crystal & symmetry & system & functional & Sommerfeld coefficient [mJ/(mol K²)] \\
\hline
trigonal Pt$_7$Pd$_2$(0001) slab & P$\bar{3}$1m & 6.8 Å film & PBEsol+DMFT & 61.047 \\